Calculated properties

Be1 Hg3 S3 Se1 (R3m) by RPBE => unit cell volume (hexagonal axes, Z = 3) 611.6 Å³